First-principles data

Mg4ZnSe5 [R3m] was studied in derived from AMSET without the carriers' screening of phonons (r²SCAN's bands fitted to HSE06's, with spin-orbit coupling), and from the phonons' Boltzmann equation (r²SCAN), where its maximum n-type thermoelectric figure of merit at 900 K (κ_L scaled from 300 K) equals 0.066. Within derived from AMSET without the carriers' screening of phonons (r²SCAN's bands fitted to HSE06's, with spin-orbit coupling), and from the phonons' Boltzmann equation (r²SCAN), Mg3MoO6 [R3] is found to have a maximum n-type thermoelectric figure of merit at 900 K (κ_L scaled from 300 K) of 0.080.